compound  space group  theory  result
C16H16CuN4O8  P-1, triclinic  r2SCAN+rVV10  volume of the conventional unit cell (45 atoms) 404.1 Å³; volume per atom 8.980 Å³
LaCr2Ge2C  P4/mmm  r2SCAN  volume of the conventional unit cell (Z = 1) 94.71 Å³
orthorhombic S2Si  -  SCAN  volume of the conventional unit cell (Z = 4) 307.2 Å³
C3TaV5  R3, rhombohedral  PBEsol  volume of the conventional unit cell (hexagonal axes) 300.7 Å³; number of atoms in the cell 27
GeSeH2  Cm  r2SCAN+rVV10  volume of the conventional unit cell 168.2 Å³; number of formula units Z 2
Ta11Mo  Immm  HSE12s  volume of the conventional unit cell (24 atoms) 428.8 Å³
sodalite-type Al6Cd4O12Te  -  r2SCAN  volume of the conventional unit cell (Z = 2) 723.1 Å³
GaGeMn3Ru3  P-6m2, hexagonal  r2SCAN  volume of the conventional unit cell 111.7 Å³; number of formula units Z 1
ThSi2-type Si2Y  -  SCAN+rVV10  volume of the conventional unit cell 227.0 Å³; number of formula units Z 4; volume per atom 18.91 Å³
AlO2Rh  P63/mmc, hexagonal  r2SCAN  volume of the conventional unit cell (8 atoms) 80.40 Å³
CHfPbSn  P3m1, trigonal  PBEsol  volume of the conventional unit cell (Z = 2) 168.8 Å³
FeCoZn  P63/mmc  PET-OMat-S (machine-learned potential)  volume of the conventional unit cell 72.42 Å³; number of formula units Z 2
KORb2S3Ta  Cm, monoclinic  LDA  volume of the conventional unit cell 416.3 Å³; number of formula units Z 2; volume per atom 26.02 Å³
AlCs2H6Na  R-3m, rhombohedral  r2SCAN  volume of the conventional unit cell (hexagonal axes, 60 atoms) 975.6 Å³
MoSSe  P63mc, hexagonal  HSE06+D3  volume of the conventional unit cell (Z = 2) 106.9 Å³; volume per atom 17.82 Å³
Al4TaTi  Imma, orthorhombic  MACE-MPA-0 (machine-learned potential)  volume of the conventional unit cell (Z = 4) 381.4 Å³
Zn2N  R-3m  r2SCAN  volume of the conventional unit cell (hexagonal axes) 342.9 Å³; number of formula units Z 9; volume per atom 12.70 Å³
Co2ScZr  Fm-3m, cubic  r2SCAN  volume of the conventional unit cell 255.5 Å³; number of formula units Z 4
N2NbV  Pmm2, orthorhombic  r2SCAN  volume of the conventional unit cell 38.98 Å³; number of formula units Z 1; volume per atom 9.746 Å³
CaO6SeSi  P312, trigonal  HISS+SOC  volume of the conventional unit cell (Z = 1) 96.95 Å³; volume per atom 10.77 Å³
Cd2N3Ti4  P63mc, hexagonal  r2SCAN  volume of the conventional unit cell (Z = 2) 229.0 Å³
chalcopyrite CuInS2  I-42d, tetragonal  LDA  volume of the conventional unit cell (Z = 4) 323.3 Å³; volume per atom 20.21 Å³
Hg3Se4Te2Zn3  Cm, monoclinic  Stillinger-Weber (force field)  volume of the conventional unit cell (24 atoms) 653.5 Å³
Na2BaSiSe4  I-42m  vdW-DF-C09  volume of the conventional unit cell (Z = 2) 439.5 Å³